DFT-LDA predicts that ordered Cd<sub>0.5</sub>Hg<sub>0.5</sub>Se (P4/mmm, tetragonal) (superlattice, 1/1 stacking) has a DOS within ~0.4 eV of E<sub>F</sub> of 0.319 states/eV per atom. WC predicts that Rh<sub>3</sub>IrAl<sub>4</sub> (P4/mmm, tetragonal) (under 10 GPa pressure) has a DOS within ~0.2 eV of E<sub>F</sub> of 0.273 states/eV per atom. r2SCAN meta-GGA predicts that ordered BaSe<sub>1.5</sub>S<sub>0.5</sub> (P1, triclinic) has a n for E ∥ (θ = 1° from z, φ = 135° from x) of 2.090, a n for E ∥ (θ = 89° from z, φ = −15° from x) of 2.249 and a n for E ∥ (θ = 89° from z, φ = −105° from x) of 2.971. r2SCAN meta-GGA gives the 193Ir Mössbauer spectrum of CaNiIrP<sub>2</sub> (I-4m2, tetragonal) an isomer shift (IS) at the Ir site relative to Ir metal of -0.44 mm/s. GGA-PBEsol gives Fe (Fm-3m, cubic) (uniaxial [111] strain of +1%) (remark: doubtful) a net spin moment of 0.44 μB/atom. In experiments on unstrained Fe (bcc ferrite (α)), the saturation moment per atom is 2.22 μB. r²SCAN+rVV10 gives Y<sub>2</sub>InTe<sub>4</sub> (Fd-3m, cubic) a D(E<sub>F</sub>) with spin-orbit interaction of 0.36 per eV per atom. r²SCAN+rVV10 shifted to the HSE06 gap predicts that TlAg<sub>2</sub>InBr<sub>6</sub> (R3, rhombohedral) has a static refractive index n(0) of 2.11, a high-frequency dielectric constant of 4.44, a refractive index at 589 nm of 2.20, a Δn(λ → ∞) of 0.004, a double refraction for 589 nm light of 0.009 and a ν<sub>d</sub> of 13. r²SCAN+rVV10 predicts that KOsBr6 (C2/c) has an energy above hull (E<sub>hull</sub>) of 0.0 meV/atom, a cohesive energy of 2.98 eV per atom, a calculated density of 4.75 g/cm³ and a formation energy E<sub>f</sub> calculated with spin–orbit coupling (SOC) of -0.682 eV per atom. rev-vdW-DF2 predicts that Ta<sub>2</sub>SiSeTe (P3m1, trigonal) (uniaxial [1-100] strain of +2%) has an average volume per atom of 21.9 Å³ per atom. r²SCANh gives Th<sub>3</sub>Si<sub>2</sub> (P4/mbm, tetragonal) a lattice constant a of 7.881 Å and a c-axis length of 4.145 Å. In experiments on it, a = 7.835, c = 4.154 Å (tetragonal). r²SCAN+U+rVV10 predicts that CdI2-type CoO<sub>2</sub> (temperature: 600 K) has a median group velocity v<sub>g</sub> of the heat carriers in the most thermally resistive direction of 1.5 km s⁻¹ and a median heat-carrier lifetime in the least thermally conductive direction of 17 ps. r²SCAN+rVV10 predicts that C₁₀H₁₈AgN₃O₆ (P-1) has an E<sub>form</sub> of -0.35 eV per atom.